[r2SCAN meta-GGA] CoNiScSi2 (space group P4/nmm, no. 129): magnetic moment = 0.00 μB/formula unit
[HSE06 hybrid DFT] As4CuInSi4 (space group P2/c, no. 13): magnetic moment = 0.00 μB/formula unit